## MgZn4S5 (P3m1)
r²SCAN+rVV10 results
G-modulus: 30 GPa
E: 80 GPa